1. Cu<sub>2</sub>BeF<sub>6</sub> (#62): GGA-PBEsol largest atomic moment 0.61 μB, magnetisation 0.00 T, lead of parallel spins over the best other order -108 meV per magnetic atom
2. Sc3Ir3SiP2 (P-62m): phonons alone in PBEsol, at 300 K mean free path of electrons at 300 K 4.6 nm
3. alpha-Cs<sub>3</sub>Sb<sub>2</sub>Cl<sub>9</sub> (#164): r2SCAN+rVV10 formation energy -1.72 eV per atom
4. Ni(OH)<sub>3</sub> (#146): HSE band gap by HSE06 2.15 eV
5. Th3Al2Si3H (P-62m): r²SCAN resistivity at 300 K 42.4 μΩ cm
6. BaPd<sub>8</sub>P (#225): r²SCAN density 8.71 g/cm³, energy above competing phases 159 meV/atom, cohesive energy 4.11 eV/atom, states at Fermi level 0.94 per eV per atom
7. Ba<sub>2</sub>CaBr<sub>6</sub> (#189): r2SCAN+rVV10 lowest optical vibration 62 cm⁻¹, top vibration frequency 200 cm⁻¹
8. Ca<sub>2</sub>Al<sub>2</sub>O<sub>5</sub> (#46): HSE calculated band gap 5.30 eV
9. LiYS2 (R-3m): GGA-PBEsol volume 19.6 Å³ per atom
10. cubic AlAs: PET-OMat-S (machine-learned potential) mean lattice thermal conductivity at 300 K 73.81 W/(m K), mean lattice thermal conductivity at 300 K with a single isotope of each element 73.81 W/(m K) [lab value: thermal conductivity = 0.91 W/(cm K) (zincblende, 300 K)]
11. UAu2Al2 (C2/m): r²SCAN density 10.66 g/cm³, energy above competing phases 148 meV/atom, cohesive energy 4.28 eV/atom, states at Fermi level 0.65 per eV per atom
12. Re<sub>3</sub>Ge<sub>3</sub>As<sub>4</sub> (#229): r²SCAN formation energy 0.00 eV per atom